* Bi3NF6 (Pbcm): r²SCAN principal EFG component Vzz at the N site 0.50 ×10²¹ V/m², EFG asymmetry parameter η at the N site 0.71, unsigned quadrupole coupling constant (QCC) of N 0.245 MHz, N NQR frequency ν_NQR (highest line) 0.227 MHz
* InVO4-I, neutral oxygen monovacancy, under O-rich conditions, 8j site with fractional coordinates 0.14, 0.35, 0.03: r²SCAN defect formation energy (no ionic relaxation) 4.97 eV, total moment difference (final − initial) 0.0 μB
* BaBAsS4 (Pnma): HSE06 ion-clamped dielectric constant 4.83, RI 2.20, refractive index anisotropy (Δn) 0.455, sub-bandgap reflectance 0.140, optical polarizability 23.1 Å³ per formula unit
* Ba2CuGa7 (Cmm2), aluminum atom occupying a gallium lattice site (site 2 of 5), substitution level 1/21: PBEsol (remark: doubtful) electronic density of states near the Fermi level (within about 0.4 eV) 0.348 states/eV per atom